Computed values

| compound | space group | theory | result |
|---|---|---|---|
| Mo$_7$O$_{43}$P$_{12}$ | #1 | r²SCAN+U | volume of the unit cell (Z = 1) 859.9 Å³ |
| Cd$_2$SeTe | #160 | r2SCAN | volume of the unit cell (hexagonal axes) 384.0 Å³; number of formula units Z 3 |
| SnGeO$_4$ | #65 | PBEsol | cell volume 133.2 Å³; number of formula units Z 2 |
| BaMo2P2 | Immm | r2SCAN | unit cell volume 208.1 Å³; number of atoms in the cell 10; volume per atom 20.81 Å³ |
| Sn$_3$KTe$_4$ | #65 | r²SCAN+rVV10 | conventional cell volume (Z = 2) 522.1 Å³ |
| Ni$_4$YbP$_2$ | #136 | r2SCAN | cell volume V 175.4 Å³; number of formula units Z 2; volume per atom 12.53 Å³ |
| Pd3Si4 | C2/m | SevenNet-l3i5 (machine-learned potential) | volume of the conventional unit cell (14 atoms) 226.6 Å³ |
| TiSi$_4$C$_5$ | #82 | MS0 | unit-cell volume 218.5 Å³; number of atoms in the cell 20 |
| AuAgK$_2$S$_2$ | #187 | MACE-MPA-0 (machine-learned potential) | cell volume V (Z = 1) 157.3 Å³; volume per atom 26.22 Å³ |
| ScInRb$_2$S$_4$ | #10 | PBEsol | unit cell volume (8 atoms) 194.0 Å³ |
| Al$_2$SrP$_2$ | #194 | r2SCAN | cell volume V 227.7 Å³; number of formula units Z 2 |
| zircon-type yttrium chromate(V) | - | optB86b-vdW | cell volume V (Z = 4) 316.3 Å³ |
| Al$_3$Ag$_3$Ti$_2$ | #47 | PBEsol | unit cell volume (8 atoms) 128.2 Å³; volume per atom 16.03 Å³ |
| CsPS2 | R-3m | PBEsol | volume of the unit cell (hexagonal axes, Z = 3) 275.9 Å³; volume per atom 22.99 Å³ |
| Ge$_9$Si | #119 | PBE | unit cell volume 474.6 Å³; number of formula units Z 2 |
| SbSe2S3F | P1 | PET-MAD-S 1.6+D3(BJ) (machine-learned potential) | cell volume V 174.1 Å³; number of atoms in the cell 7 |